Q: What does r2SCAN+U give for rhombohedral perovskite LaCuO3?
A: The maximum altermagnetic splitting ΔE_max is 0.19 eV, the average altermagnetic (AM) splitting of opposite-spin bands is 0.034 eV and the stabilization energy of the best altermagnetic state over the best non-altermagnetic state is 130.1 meV per magnetic atom.

Q: What does r2SCAN+U give for LiNbO3-type manganese metastannate?
A: The maximum altermagnetic splitting ΔE_max is 0.17 eV, the average altermagnetic (AM) splitting of opposite-spin bands is 0.037 eV and the stabilization energy of the best altermagnetic state over the best non-altermagnetic state is 4.5 meV per magnetic atom.

Q: What does r2SCAN+U give for MgNi2O4 (#74)?
A: The maximum altermagnetic splitting ΔE_max is 0.53 eV, the average altermagnetic (AM) splitting of opposite-spin bands is 0.066 eV and the stabilization energy of the best altermagnetic state over the best non-altermagnetic state is 27.3 meV per magnetic atom.